Computed values

At the DFT (r2SCAN) level, Li4Cu3Mn5O16 (space group Cm, no. 8) (remark: the magnetic order is undecided) shows a net magnetic moment of 2.00 μB/formula unit.

According to WC, NiFe (space group P4/nmm) has a net magnetic moment of 3.08 μB/formula unit.

At the DFT (r2SCAN) level, CoNi3Pt4 (space group I4/mmm) shows a net magnetic moment of 6.51 μB/formula unit.

According to DFT (r2SCAN), CaLaScHfO6 (space group P21, no. 4) has a net magnetic moment of 0.00 μB/formula unit.

According to DFT (r2SCAN), Cu2MnAlSe4 (space group I-4, no. 82) has a net magnetic moment of 4.0 μB/formula unit.

According to DFT-PBE, TaW2BP2 (space group Amm2, no. 38) has a net magnetic moment of 0.00 μB/formula unit.

At the DFT (r2SCAN) level, Sb2Fe2Ga2O9 (space group Pbam) shows a net magnetic moment of 0.00 μB/formula unit.

At the PBE+U level, Sr2CoGaO5 (space group Fmmm, no. 69) shows a net magnetic moment of 0.00 μB/formula unit.

According to r2SCAN+rVV10, CsAgPaSe3 (space group Cmcm) has a net magnetic moment of 0.00 μB/formula unit.

At the DFT (r2SCAN) level, Sr2CoN2 (space group I4/mmm, no. 139) shows a net magnetic moment of 0.00 μB/formula unit.

According to r2SCAN+rVV10, Nd2GeS (space group P4/mmm, no. 123) (remark: 4f moments left out) has a net magnetic moment of 0.00 μB/formula unit.

At the hybrid DFT (HSE06) level, 24R-silicon carbide shows a net magnetic moment of 0.00 μB/formula unit.

At the r2SCAN+U level, Mg8Ni15RhO24 (space group Cmm2) shows a net magnetic moment of 1.00 μB/formula unit.

According to PBEsol+SOC, Rb2CoF6 (space group Fm-3m, no. 225) has a net magnetic moment of 1.00 μB/formula unit.

According to DFT (r2SCAN), MnIrGa (space group P63/mmc) has a net magnetic moment of 0.00 μB/formula unit.

According to PBE+D3(BJ), VSn3S8 (space group P2/m, no. 10) (remark: another spin order may be lower) has a net magnetic moment of 0.71 μB/formula unit.